Calculated properties

compound & symmetry & case & theory & surface electron affinity [eV] \\
\hline
CrNbF6 & I4/mmm & (001) surface, ending in F over CrNbF4, from the bulk band edges & r²SCAN+U & 4.11 \\
tetragonal K4ThMo4O16 & I41/a, tetragonal & (001)-oriented surface, 2 O termination above 2 O and 4 O, from the bulk band edges & HSE06 hybrid DFT & 2.87 \\
orthorhombic indium(II) bromide & Pnna, orthorhombic & (001)-oriented surface, 10.3 Å thin film & r2SCAN meta-GGA & 3.78 \\
beta-TaON & P21/c & (100) surface, ending in O over Ta, from the bulk band edges & r2SCAN meta-GGA & 4.96 \\